According to r2SCAN, Mn5Co (C2/m) has a worst-axis resistivity scaling figure of merit ρ0 × λ of 42.2 ×10⁻¹⁶ Ω m².
According to r2SCAN, Ho3Cu4Sn4 (C2/m) has a worst-axis resistivity scaling figure of merit ρ0 × λ of 49.1 ×10⁻¹⁶ Ω m².
According to r2SCAN, SrAcPt2 (Amm2) has a worst-axis resistivity scaling figure of merit ρ0 × λ of 21.0 ×10⁻¹⁶ Ω m².
According to r2SCAN, Zr3TaN4 (R-3m) has a worst-axis resistivity scaling figure of merit ρ0 × λ of 8.02 ×10⁻¹⁶ Ω m².
According to r²SCAN+rVV10, VOSe (P3m1) has a worst-axis resistivity scaling figure of merit ρ0 × λ of 51.2 ×10⁻¹⁶ Ω m² and a current spin polarisation P of -10 %.
At the r2SCAN level, Sr2CaZn2 (P4/mbm) shows a worst-axis resistivity scaling figure of merit ρ0 × λ of 18.1 ×10⁻¹⁶ Ω m².
According to r2SCAN, Zr5FePb3 (P6_3/mcm) has a worst-axis resistivity scaling figure of merit ρ0 × λ of 44.2 ×10⁻¹⁶ Ω m² and a current spin polarisation P of -11 %.
At the r2SCAN level, ZrNb4Ru5 (P4/mmm) shows a worst-axis resistivity scaling figure of merit ρ0 × λ of 14.3 ×10⁻¹⁶ Ω m² and a current spin polarisation P of 7 %.
According to r2SCAN, Ti6PtSe2 (P-62m) has a worst-axis resistivity scaling figure of merit ρ0 × λ of 54.7 ×10⁻¹⁶ Ω m².
At the r2SCAN level, Ta4W3Mo4 (C2/m) shows a worst-axis resistivity scaling figure of merit ρ0 × λ of 13.9 ×10⁻¹⁶ Ω m².
According to r2SCAN, RhGaAl2 (Cmcm) has a worst-axis resistivity scaling figure of merit ρ0 × λ of 20.5 ×10⁻¹⁶ Ω m².
At the r2SCAN level, Ti3TaNb (C2/m) shows a worst-axis resistivity scaling figure of merit ρ0 × λ of 20.6 ×10⁻¹⁶ Ω m².
At the r2SCAN level, La4PNS2 (P2/m) shows a worst-axis resistivity scaling figure of merit ρ0 × λ of 27.6 ×10⁻¹⁶ Ω m².
At the r2SCAN level, LaNiGa2 (Cmmm) shows a worst-axis resistivity scaling figure of merit ρ0 × λ of 51.9 ×10⁻¹⁶ Ω m².
According to r2SCAN, Sc3NiCu2Al3 (P-62m) has a worst-axis resistivity scaling figure of merit ρ0 × λ of 25.8 ×10⁻¹⁶ Ω m².
At the r2SCAN level, Ta2CrMn8Al (Cm) shows a worst-axis resistivity scaling figure of merit ρ0 × λ of 86.5 ×10⁻¹⁶ Ω m².
According to r2SCAN, BaPd2Sn2 (P2_1/m) has a worst-axis resistivity scaling figure of merit ρ0 × λ of 34.2 ×10⁻¹⁶ Ω m².
At the r²SCAN+rVV10 level, Cu3Bi (P-3m1) shows a worst-axis resistivity scaling figure of merit ρ0 × λ of 11.6 ×10⁻¹⁶ Ω m².
According to r2SCAN, ZrGeSi (Cmcm) has a worst-axis resistivity scaling figure of merit ρ0 × λ of 60.8 ×10⁻¹⁶ Ω m².
According to r2SCAN, Lu5Si3B (P6_3/mcm) has a worst-axis resistivity scaling figure of merit ρ0 × λ of 36.3 ×10⁻¹⁶ Ω m².
At the r2SCAN level, YAuSi (P63/mmc) shows a worst-axis resistivity scaling figure of merit ρ0 × λ of 21.4 ×10⁻¹⁶ Ω m².
According to r2SCAN, Mo2Cr (Cmcm) has a worst-axis resistivity scaling figure of merit ρ0 × λ of 20.3 ×10⁻¹⁶ Ω m².
According to r2SCAN, ScZr4Zn (P4/mmm) has a worst-axis resistivity scaling figure of merit ρ0 × λ of 24.2 ×10⁻¹⁶ Ω m².
According to r²SCAN+rVV10, La2MgSb2 (P4/mbm) has a worst-axis resistivity scaling figure of merit ρ0 × λ of 117 ×10⁻¹⁶ Ω m².
At the r2SCAN level, BaCa3Mg8 (R3m) shows a worst-axis resistivity scaling figure of merit ρ0 × λ of 20.4 ×10⁻¹⁶ Ω m².
According to r2SCAN, Pd6Cu5Te (Immm) has a worst-axis resistivity scaling figure of merit ρ0 × λ of 21.7 ×10⁻¹⁶ Ω m².
At the r2SCAN level, BaSr2Al5 (P6_3/mmc) shows a worst-axis resistivity scaling figure of merit ρ0 × λ of 32.6 ×10⁻¹⁶ Ω m².
According to r2SCAN, Y6P5Br (C2/m) has a worst-axis resistivity scaling figure of merit ρ0 × λ of 26.5 ×10⁻¹⁶ Ω m².
According to r2SCAN, Cr3MnRh4 (I4/mmm) has a worst-axis resistivity scaling figure of merit ρ0 × λ of 10.4 ×10⁻¹⁶ Ω m².
According to r2SCAN, PrRuSi (P4/nmm) has a worst-axis resistivity scaling figure of merit ρ0 × λ of 18.5 ×10⁻¹⁶ Ω m².
According to r2SCAN, ZrTi5 (C2/c) has a worst-axis resistivity scaling figure of merit ρ0 × λ of 22.8 ×10⁻¹⁶ Ω m² and a current spin polarisation P of -1 %.
At the r²SCAN+rVV10 level, SrZrSb2 (R-3m) shows a worst-axis resistivity scaling figure of merit ρ0 × λ of 74.7 ×10⁻¹⁶ Ω m².